Simulation summary

We ran r2SCAN on rubidium dititanate in P-43m and found that its bulk modulus B_0 is 29 GPa.
We ran r2SCAN on YPd4Au3O12 in Im-3 and found that its ε_2^inter(0.5 eV) is 20, its ε_2^inter(0.75 eV) is 11, its ε_2^inter(1 eV) is 6.2, its ε_2^inter(1.25 eV) is 3.6, its ε_2^inter(1.5 eV) is 5.7 and its ε_2^inter(2 eV) is 7.7.
We ran r²SCAN with spin–orbit coupling on mobile holes (h⁺) in K2PtC2 in P-3m1 (remark: The undoped crystal's own electrons and holes change the coefficient by 10 μV/K or more up to 10¹⁸ per cm³ at 600 K and up to 10¹⁹ at 900 K, and the second set's often at heavier doping and lower temperature too. Those values hang on the gap, and on giving electrons and holes the same relaxation time. r2SCAN usually makes a gap too narrow. HSE06 gives these bands a gap of 1.32 eV) and found that its maximum power factor per unit relaxation time (PF/τ) at 300 K is 70 ×10¹⁰ W/(m K² s), its maximum power factor per unit relaxation time (PF/τ) at 600 K is 99 ×10¹⁰ W/(m K² s) and its maximum power factor per unit relaxation time (PF/τ) at 900 K is 120 ×10¹⁰ W/(m K² s).
When the Ta(Mo)–Vac(Mo) complex in 2H-molybdenum(IV) sulfide in P6_3/mmc is calculated with r2SCAN, the E_b for (Ta(Mo)–Vac(Mo)) (q = -1) formed from Ta(Mo) (q = -1) + Vac(Mo) (q = 0) (energy released on pairing) is 0.31 eV and the E_b for (Ta(Mo)–Vac(Mo)) (q = -2) formed from Ta(Mo) (q = -1) + Vac(Mo) (q = -1) (energy released on pairing) is -0.06 eV.